First-principles data

Compound; Symmetry; System; Functional; Minimum optical phonon frequency ω_min at the Γ point (imaginary modes negative) [cm-1]
Co2TiGe; Fm-3m; on the lattice of TiCo2Si; r2SCAN meta-GGA; 241.5
SnPb3O6; R-3; -; MACE-MPA-0+D3(BJ) (machine-learned potential); 47.34